r²SCAN run on TlCu6S4 (space group I4/mmm) finished: electrons per atom (filled shells, Tl 6s) = 1.9, band centre from the Fermi level (filled shells, Tl 6s) = -5.10 eV, electrons per atom (filled shells, Tl 6p) = 0.9, electrons per atom (filled shells, Cu 3d) = 9.7, band centre from the Fermi level (filled shells, Cu 3d) = -2.40 eV, electrons per atom (filled shells, S 3p) = 4.9
r²SCAN run on Zr6PtGe2 (space group P-62m) finished: electrons per atom (filled shells, Zr 4d) = 3.1, band centre from the Fermi level (filled shells, Zr 4d) = -1.60 eV, electrons per atom (filled shells, Pt 5d) = 8.7, band centre from the Fermi level (filled shells, Pt 5d) = -4.39 eV, electrons per atom (filled shells, Ge 4s) = 1.4, band centre from the Fermi level (filled shells, Ge 4s) = -8.66 eV
r2SCAN+U run on Cr1 F4 Tl1 (space group C2/c, #15) finished: electrons per atom (filled shells, Tl 6s) = 1.8, band centre from the valence band top (filled shells, Tl 6s) = -2.25 eV, electrons per atom (filled shells, Tl 6p) = 0.5, band centre from the valence band top (filled shells, Tl 6p) = -3.41 eV, electrons per atom (filled shells, Cr 3d) = 3.9, band centre from the valence band top (filled shells, Cr 3d) = -2.23 eV
r²SCAN run on Fe1 P2 Rh1 Sr1 (space group I-4m2, #119) finished: electrons per atom (filled shells, Fe 3d) = 6.9, band centre from the Fermi level (filled shells, Fe 3d) = -2.64 eV, electrons per atom (filled shells, Rh 4d) = 8.4, band centre from the Fermi level (filled shells, Rh 4d) = -3.65 eV, electrons per atom (filled shells, P 3p) = 3.9, band centre from the Fermi level (filled shells, P 3p) = -4.28 eV
r²SCAN run on Pt2 Sr1 Y1 (space group Pmn2₁, #31) finished: electrons per atom (filled shells, Y 4d) = 1.9, band centre from the Fermi level (filled shells, Y 4d) = -2.90 eV, electrons per atom (filled shells, Pt 5d) = 9.2, band centre from the Fermi level (filled shells, Pt 5d) = -3.04 eV
r²SCAN run on B1 La1 Ru2 Zn2 (space group P4/mmm, #123) finished: electrons per atom (filled shells, Zn 3d) = 9.9, band centre from the Fermi level (filled shells, Zn 3d) = -6.97 eV, electrons per atom (filled shells, B 2p) = 2.4, band centre from the Fermi level (filled shells, B 2p) = -3.32 eV
r2SCAN+U run on Cl8 Na1 Pb2 Pu1 (space group P2/m, #10) finished: electrons per atom (filled shells, Cl 3p) = 5.5, band centre from the valence band top (filled shells, Cl 3p) = -2.51 eV
r²SCAN run on Fe3 Ge1 V2 (space group P6₃/mmc, #194) finished: electrons per atom (filled shells, Ge 4p) = 3.4, band centre from the Fermi level (filled shells, Ge 4p) = -4.23 eV
r²SCAN run on In3 Y2 Zn1 (space group Fmmm, #69) finished: electrons per atom (filled shells, Y 4d) = 2.3, band centre from the Fermi level (filled shells, Y 4d) = -1.93 eV, electrons per atom (filled shells, Zn 3d) = 9.9, band centre from the Fermi level (filled shells, Zn 3d) = -7.60 eV, electrons per atom (filled shells, In 5s) = 1.1, band centre from the Fermi level (filled shells, In 5s) = -6.31 eV
r²SCAN run on Nb1 Ti1 V1 W1 (space group F-43m, #216) finished: electrons per atom (filled shells, Ti 3d) = 2.8, band centre from the Fermi level (filled shells, Ti 3d) = -1.63 eV, electrons per atom (filled shells, Nb 4d) = 4.5, band centre from the Fermi level (filled shells, Nb 4d) = -1.97 eV, electrons per atom (filled shells, V 3d) = 3.8, band centre from the Fermi level (filled shells, V 3d) = -1.66 eV
r²SCAN run on Ga4 O7 Sr1 (space group C2/c, #15) finished: electrons per atom (filled shells, Ga 4s) = 0.5, band centre from the valence band top (filled shells, Ga 4s) = -5.56 eV, electrons per atom (filled shells, Ga 4p) = 0.8, band centre from the valence band top (filled shells, Ga 4p) = -3.17 eV, electrons per atom (filled shells, O 2p) = 5.0, band centre from the valence band top (filled shells, O 2p) = -2.11 eV
r²SCAN run on Na4Np3ZrS8 (space group R-3m) finished: electrons per atom (filled shells, Np 6d) = 2.0, electrons per atom (filled shells, Np 5f) = 4.2, band centre from the Fermi level (filled shells, Np 5f) = -1.33 eV, electrons per atom (filled shells, Zr 4d) = 2.7, electrons per atom (filled shells, S 3p) = 4.8, band centre from the Fermi level (filled shells, S 3p) = -4.14 eV